{"formula": "ZnScZr₂", "sg": "P4mm", "xc": "DFT-LDA", "volume of the conventional unit cell (4 atoms) [Å³]": 78.13, "volume per atom [Å³]": 19.53}
{"formula": "LaSc₂Ge₃", "sg": "Pnma", "xc": "r2SCAN meta-GGA", "volume of the conventional unit cell [Å³]": 537.4, "number of atoms in the cell": 24}
{"formula": "Mg₆SiSb₂Te", "sg": "Cmmm", "xc": "DFT (PBE)", "volume of the conventional unit cell (20 atoms) [Å³]": 562.2}
{"formula": "Y₃PdAg", "sg": "R3", "xc": "r2SCAN meta-GGA", "volume of the conventional unit cell (hexagonal axes) [Å³]": 1153, "number of atoms in the cell": 45, "volume per atom [Å³]": 25.62}